Computed values

| Formula | Symmetry | System | Method | Result |
|---|---|---|---|---|
| Bi2HfNi4Sb2Zr2 | I-42m, No. 121 | calculated at 300 K | r²SCAN | ω at 50% κ_ph accumulation (100 nm grains) 61 cm⁻¹; ω at 90% κ_ph accumulation (100 nm grains) 140 cm⁻¹ |
| HfNb3O6 | R-3, No. 148 | calculated at 300 K | r²SCAN | ω at 50% κ_ph accumulation (100 nm grains) 73 cm⁻¹; ω at 90% κ_ph accumulation (100 nm grains) 164 cm⁻¹ |
| GeNiO3 | R-3, No. 148 | calculated at 600 K | r2SCAN+U | ω at 50% κ_ph accumulation (100 nm grains) 113 cm⁻¹; ω at 90% κ_ph accumulation (100 nm grains) 253 cm⁻¹ |
| BaGe2P2 | P42mc, No. 105 | calculated at 600 K | r²SCAN | ω at 50% κ_ph accumulation (100 nm grains) 38 cm⁻¹; ω at 90% κ_ph accumulation (100 nm grains) 108 cm⁻¹ |
| La(CN2)Br | P21/m | at 600 K | r²SCAN | ω at 50% κ_ph accumulation (100 nm grains) 68 cm⁻¹; ω at 90% κ_ph accumulation (100 nm grains) 152 cm⁻¹ |
| BClN2Sr2 | Pnma, No. 62 | calculated at 600 K | r²SCAN | ω at 50% κ_ph accumulation (100 nm grains) 57 cm⁻¹; ω at 90% κ_ph accumulation (100 nm grains) 141 cm⁻¹ |
| ScAsO3 | C2/c | at 300 K | r²SCAN | ω at 50% κ_ph accumulation (100 nm grains) 76 cm⁻¹; ω at 90% κ_ph accumulation (100 nm grains) 232 cm⁻¹ |
| AlN3SiSr | P21, No. 4 | calculated at 600 K | r²SCAN | ω at 50% κ_ph accumulation (100 nm grains) 108 cm⁻¹; ω at 90% κ_ph accumulation (100 nm grains) 512 cm⁻¹ |
| MgS2O6F2 | P-3 | at 300 K | r2SCAN+rVV10 | ω at 90% κ_ph accumulation (100 nm grains) 327 cm⁻¹ |
| Br3V | P-1, No. 2 | calculated at 600 K | r2SCAN+U+rVV10 | ω at 50% κ_ph accumulation (100 nm grains) 41 cm⁻¹; ω at 90% κ_ph accumulation (100 nm grains) 106 cm⁻¹ |
| B4O8Th | C2/c, No. 15 | calculated at 300 K | r²SCAN | ω at 50% κ_ph accumulation (100 nm grains) 172 cm⁻¹; ω at 90% κ_ph accumulation (100 nm grains) 507 cm⁻¹ |
| AsBaGaO | P63mc, No. 186 | calculated at 600 K | r²SCAN | ω at 50% κ_ph accumulation (100 nm grains) 69 cm⁻¹; ω at 90% κ_ph accumulation (100 nm grains) 138 cm⁻¹ |
| T′-phase CuO4Pr2 | - | calculated at 300 K | r²SCAN | ω at 50% κ_ph accumulation (100 nm grains) 113 cm⁻¹; ω at 90% κ_ph accumulation (100 nm grains) 411 cm⁻¹ |
| CuO12Ru2Sr6 | C2/m, No. 12 | calculated at 300 K | r²SCAN | ω at 50% κ_ph accumulation (100 nm grains) 68 cm⁻¹; ω at 90% κ_ph accumulation (100 nm grains) 328 cm⁻¹ |
| K2Se3Sn | P-1, No. 2 | calculated at 300 K | r2SCAN+rVV10 | ω at 50% κ_ph accumulation (100 nm grains) 28 cm⁻¹; ω at 90% κ_ph accumulation (100 nm grains) 96 cm⁻¹ |
| CuFO3Sb | P-1, No. 2 | calculated at 300 K | r²SCAN | ω at 50% κ_ph accumulation (100 nm grains) 76 cm⁻¹; ω at 90% κ_ph accumulation (100 nm grains) 251 cm⁻¹ |
| AuGaSe2 | P42/m, No. 84 | calculated at 300 K | r2SCAN+rVV10 | ω at 50% κ_ph accumulation (100 nm grains) 40 cm⁻¹; ω at 90% κ_ph accumulation (100 nm grains) 125 cm⁻¹ |
| O7S2Sr2 | Cm, No. 8 | calculated at 300 K | r²SCAN | ω at 50% κ_ph accumulation (100 nm grains) 50 cm⁻¹; ω at 90% κ_ph accumulation (100 nm grains) 134 cm⁻¹ |
| Mg2NiO3 | P-3m1 | at 300 K | r2SCAN+U | ω at 50% κ_ph accumulation (100 nm grains) 208 cm⁻¹; ω at 90% κ_ph accumulation (100 nm grains) 403 cm⁻¹ |
| Ca3O6Rh | R-3, No. 148 | calculated at 600 K | r²SCAN | ω at 50% κ_ph accumulation (100 nm grains) 72 cm⁻¹; ω at 90% κ_ph accumulation (100 nm grains) 203 cm⁻¹ |
| Sr2Ca2SbAsO | I4mm | at 600 K | r2SCAN+rVV10 | ω at 50% κ_ph accumulation (100 nm grains) 63 cm⁻¹; ω at 90% κ_ph accumulation (100 nm grains) 241 cm⁻¹ |
| monoclinic Cu2S3Si | - | calculated at 300 K | r²SCAN | ω at 50% κ_ph accumulation (100 nm grains) 49 cm⁻¹; ω at 90% κ_ph accumulation (100 nm grains) 78 cm⁻¹ |
| Cr4CuFeSe8 | F-43m, No. 216 | calculated at 300 K | r²SCAN | ω at 50% κ_ph accumulation (100 nm grains) 59 cm⁻¹; ω at 90% κ_ph accumulation (100 nm grains) 120 cm⁻¹ |
| P2S6Sr2 | P21/c, No. 14 | calculated at 300 K | r²SCAN | ω at 50% κ_ph accumulation (100 nm grains) 40 cm⁻¹; ω at 90% κ_ph accumulation (100 nm grains) 93 cm⁻¹ |
| AsBa2GaO | P21/m, No. 11 | calculated at 600 K | r2SCAN+rVV10 | ω at 50% κ_ph accumulation (100 nm grains) 45 cm⁻¹; ω at 90% κ_ph accumulation (100 nm grains) 116 cm⁻¹ |
| CrO6SeY | P-31c, No. 163 | calculated at 600 K | r2SCAN+U | ω at 50% κ_ph accumulation (100 nm grains) 107 cm⁻¹; ω at 90% κ_ph accumulation (100 nm grains) 354 cm⁻¹ |
| GaNi2SSe2 | Cc, No. 9 | calculated at 300 K | r²SCAN | ω at 50% κ_ph accumulation (100 nm grains) 55 cm⁻¹; ω at 90% κ_ph accumulation (100 nm grains) 118 cm⁻¹ |
| GeSr2 | Fm-3m, No. 225 | calculated at 300 K | r²SCAN | ω at 50% κ_ph accumulation (100 nm grains) 64 cm⁻¹; ω at 90% κ_ph accumulation (100 nm grains) 104 cm⁻¹ |
| Ge3O4 | P42/mbc | at 300 K | r²SCAN | ω at 50% κ_ph accumulation (100 nm grains) 66 cm⁻¹; ω at 90% κ_ph accumulation (100 nm grains) 277 cm⁻¹ |
| AlClO | Pmmn, No. 59 | calculated at 600 K | r2SCAN+rVV10 | ω at 50% κ_ph accumulation (100 nm grains) 120 cm⁻¹; ω at 90% κ_ph accumulation (100 nm grains) 422 cm⁻¹ |
| CuAl2CrTi2S8 | Cm | at 300 K | r²SCAN | ω at 50% κ_ph accumulation (100 nm grains) 70 cm⁻¹; ω at 90% κ_ph accumulation (100 nm grains) 159 cm⁻¹ |
| BaMgSn | Pnma, No. 62 | calculated at 300 K | r²SCAN | ω at 50% κ_ph accumulation (100 nm grains) 50 cm⁻¹; ω at 90% κ_ph accumulation (100 nm grains) 82 cm⁻¹ |